Within r2SCAN+rVV10, tetragonal InGaSb2 (100) [zincblende (110)] with a tetragonal ZnSnSb2 (110) overlayer (remark: not checked against measurements) is found to have a valence band step from InGaSb2 to ZnSnSb2 of 0.03 eV and a conduction band step from InGaSb2 to ZnSnSb2 of 0.23 eV.
orthorhombic Ba2ZnSb2 (011) with a hexagonal MoSe2 (0001) overlayer was studied in r2SCAN+rVV10 with HSE06 band edges, where its valence band step from Ba2ZnSb2 to MoSe2 equals -0.98 eV and its conduction band step from Ba2ZnSb2 to MoSe2 equals -0.19 eV.
Within r2SCAN+rVV10 with HSE06 band edges, cubic Mg2Si (111) with a cubic BaF2 (111) overlayer is found to have a valence band step from Mg2Si to BaF2 of -7.10 eV and a conduction band step from Mg2Si to BaF2 of 1.20 eV.
rhombohedral In6WO12 (0001) with an orthorhombic PbBr2 (001) overlayer was studied in r2SCAN+rVV10 with HSE06 band edges, where its valence band step from In6WO12 to PbBr2 equals 0.91 eV.